crystal, space group, method, result
Ca2PbF6, P-6, "r²SCAN, harmonic", "band-edge frequency ratio f_upper/f_lower of the first phononic bandgap calculated with r2SCAN (1 if no gap exists) 1; zero-point energy E_ZP from r2SCAN phonons 40.7 meV/atom; lattice vibrational entropy (r2SCAN, T = 298 K) 252.9 J/(mol K); C_v (r2SCAN, harmonic, T = 298 K) 201.6 J/(mol K)"
Li3FeMoO5 (lithium iron molybdenum oxide), P1, "harmonic phonons (r²SCAN, with PBEsol+U's Born charges)", "band-edge frequency ratio f_upper/f_lower of the first phononic bandgap calculated with r2SCAN (1 if no gap exists) 1; highest r2SCAN phonon frequency 746 cm^-1; lowest zone-center optical phonon frequency from r2SCAN (imaginary modes shown as negative) 101 cm^-1; C_v (r2SCAN, harmonic, T = 298 K) 187 J/(mol K)"